crystal & symmetry & system & method & remark & result \\
\hline
m-hafnium oxide & - & point defect Ta_Hf & HSE06 hybrid DFT & - & 300 K emission peak width (FWHM) for capture of a VBM hole by the 0 charge state 0.67 eV \\
zirconium silicate & I4_1/amd & point defect P_Si & r2SCAN with HSE06 band edges & - & 300 K emission peak width (FWHM) for capture of a VBM hole by the 0 charge state 0.65 eV \\
LaMg2NbN4 & Pmn21 & Zr on La's site & r2SCAN with HSE06 band edges & further charges may be stable & 300 K emission peak width (FWHM) for capture of a VBM hole by the 0 charge state 0.54 eV \\
molybdenum trioxide-II & P2_1/m & point defect Sb_Mo & r2SCAN+rVV10 with HSE06 band edges & - & 300 K emission peak width (FWHM) for capture of a VBM hole by the -1 charge state 0.62 eV \\
lanthanum tantalum oxide (LaTa3O9) & C2/m & point defect Ta_La & r2SCAN with HSE06 band edges & further charges may be stable & 300 K emission peak width (FWHM) for capture of a VBM hole by the +1 charge state 0.60 eV \\
cubic SrTiO3 & Pm-3m & Ni on Ti's site & HSE06 hybrid DFT & further charges may be stable; The perfect crystal gains by a distortion that a defect or a carrier set off in another calculation, so it is probably unstable at 0 K, and these numbers are for the undistorted form & 300 K emission peak width (FWHM) for capture of a CBM electron by the -1 charge state 0.77 eV \\
K2AgAs3Se6 & P21/c & Se vacancy, site 4e at 0.09 0.22 0.06 & r2SCAN+rVV10 with HSE06 band edges & further charges may be stable & 300 K emission peak width (FWHM) for capture of a CBM electron by the +1 charge state 0.38 eV \\
MgZn2Se3 & Cc & interstitial Se & r2SCAN with HSE06 band edges & further charges may be stable & 300 K emission peak width (FWHM) for capture of a CBM electron by the +1 charge state 0.30 eV \\
baddeleyite-type titanium dioxide & - & point defect Si_Ti & r2SCAN with HSE06 band edges & - & 300 K emission peak width (FWHM) for capture of a CBM electron by the +1 charge state 0.54 eV \\
CaAl2Te4 & P4/nbm & Te on Al's site, site 2d at 0.75 0.25 0.5 & r2SCAN+rVV10 with HSE06 band edges & - & 300 K emission peak width (FWHM) for capture of a VBM hole by the 0 charge state 0.35 eV \\
corundum (alumina) & - & point defect Ru_i & r2SCAN with HSE06 band edges & further charges may be stable & 300 K emission peak width (FWHM) for capture of a VBM hole by the +1 charge state 0.90 eV \\
gold gallium sulfide (AuGaS2) & Cc & point defect Fe_Ga & r2SCAN with HSE06 band edges & - & 300 K emission peak width (FWHM) for capture of a CBM electron by the 0 charge state 0.22 eV \\
cotunnite-type calcium fluoride & - & point defect F_i & r2SCAN with HSE06 band edges & - & 300 K emission peak width (FWHM) for capture of a CBM electron by the 0 charge state 1.09 eV \\
ZnSiAsP & Cc & Si on Zn's site & r2SCAN with HSE06 band edges & - & 300 K emission peak width (FWHM) for capture of a VBM hole by the +1 charge state 0.28 eV \\
potassium lanthanum telluride (KLaTe2) & R-3m & point defect Zr_La & r2SCAN+rVV10 with HSE06 band edges & further charges may be stable & 300 K emission peak width (FWHM) for capture of a VBM hole by the 0 charge state 0.27 eV \\
K2GeSe3 & P-1 & point defect Sb_Ge & r2SCAN+rVV10 with HSE06 band edges & - & 300 K emission peak width (FWHM) for capture of a VBM hole by the -1 charge state 0.40 eV \\